Within SCAN+rVV10, CTe2 (P-3m1, No. 164) is found to have an electronic DOS in a window of about ±0.2 eV centered on the Fermi energy of 0.568 states/eV per atom, a mean carrier speed at the Fermi energy of 7.354 10⁵ m/s and an E − E(Pa-3) of 119.3 meV per atom. Within PBEsol, CaN2 (I4/mmm) (on the lattice of SrN2) is found to have an electronic DOS in a window of about ±0.2 eV centered on the Fermi energy of 0.499 states/eV per atom, a mean carrier speed at the Fermi energy of 4.937 10⁵ m/s, a Drude ħω_p (rms average over x, y and z) of 4.883 eV, an intraband plasma energy for polarisation parallel to the basal plane of 4.039 eV, a Drude ħω_p (c-axis component) of 6.238 eV and a ⟨ρλ⟩ (orientational average) of 11.33 10⁻¹⁶ Ω m². Pt9Sc2Sr (R-3m, No. 166) was studied in r²SCAN, where its real permittivity ε′ at 633 nm equals -11 and its imaginary dielectric function ε2(633 nm) equals 27. perovskite LaO3Rh was studied in r²SCAN, where its electronic contribution to the dielectric constant equals 9.74, its ionic part of the relative permittivity equals 11.3, its refr. index equals 3.12, its birefringence equals 0.101, its sub-bandgap reflectance equals 0.265 and its αe equals 11.1 Å³ per formula unit. CrGeO6Sb (P42nm, No. 102) was studied in r2SCAN+U, where its vibrational contribution to the free energy at 50 K equals 81 meV per atom, its vibrational contribution to the free energy at 100 K equals 80 meV per atom, its vibrational contribution to the free energy at 200 K equals 74 meV per atom, its vibrational contribution to the free energy at 298 K equals 63 meV per atom, its vibrational contribution to the free energy at 600 K equals -6 meV per atom and its vibrational contribution to the free energy at 1000 K equals -150 meV per atom. C20H20Br4O8 (P-1, No. 2) was studied in r2SCAN + spin-orbit coupling, where its valence-band spin splitting Δv equals 0.00 meV, its spin-splitting parameter α of the valence band equals 0.00 eV Å, its energy separation of the spin-split conduction bands equals 0.00 meV and its linear spin-splitting coefficient of the conduction band equals 0.00 eV Å. Within PBEsol on HSE06 bands + spin-orbit coupling, AlN2Sc (I41/amd, No. 141) (-0.75% (001) biaxial strain) is found to have an isotropic average of the electron mobility at T = 300 K of 205.0 cm² V⁻¹ s⁻¹, an electron mobility μn (avg. in strained plane, T = 300 K) of 166.4 cm² V⁻¹ s⁻¹, a 300 K electron mobility, perpendicular to the plane of strain of 282.3 cm² V⁻¹ s⁻¹, a directionally averaged hole mobility at 300 K of 117.6 cm² V⁻¹ s⁻¹, a μh (strain-plane average, 300 K) of 129.1 cm² V⁻¹ s⁻¹ and a hole mobility μh normal to the plane of strain at 300 K of 94.77 cm² V⁻¹ s⁻¹. Co4HfSbSn2Ti2 (Imm2, No. 44) (double counting: fixed, bands: r2scan, kelvin: 600) was studied in r2SCAN+DMFT at 600 K with a fixed double counting, where its magnetic-ion contribution to the states at the poorer edge of the DMFT gap (0 if there is no gap or a wide band sets it) equals 0.00 %.